r²SCAN+D3(BJ) predicts that C$_{4}$H$_{8}$N$_{2}$S$_{2}$ in C2/c has a volume of the conventional unit cell of 595.4 Å³ and a number of formula units Z of 4.
AM05 predicts that ordered SrZr$_{0.5}$Ti$_{0.5}$O$_{3}$ in P4mm has a volume of the conventional unit cell (10 atoms) of 131.4 Å³.